Simulation summary

Crystal  Space group  System  Functional  Volume occupied by a single inserted Si atom [Å³]  net spin moment change of the simulation cell after inserting one silicon atom [μ_B]
Fe4Pt  I4/m  interstitial Si  r²SCAN  23.2  -1.4